Calculated properties

SrFeSbO5 (No. 55) by derived from displacements and Berry phases for the dielectric response (r²SCAN) → lowest polar vibration 88 cm⁻¹